DFT results

crystal & space group & system & theory & remark & result \\
\hline
CsAgNpSe3 & #63 & - & r2SCAN+rVV10 & - & cell volume per atom 29.9 Å³/atom \\
Mg2AuGa & #11 & - & DFT (r2SCAN) & - & ε_1 at 633 nm -8.2; Im(ε) at 633 nm 18 \\
In7AlP8 & Fmm2 & neutral In vacancy (site 3 of 3), 32-atom cell, from the pure elements & r2SCAN+D4 & doubtful & E_form 4.81 eV \\
K2MgCl2I2 & #139 & at 2 GPa & hybrid DFT (HSE06) & - & lattice parameter a 4.928 angstrom; lattice constant c 17.21 angstrom; density ρ 3.396 g/cm3; average distance from each atom to its closest neighbor 2.834 angstrom; shortest I nearest-neighbour distance 2.888 angstrom; longest center-to-vertex distance in the I coordination polyhedron 2.888 angstrom \\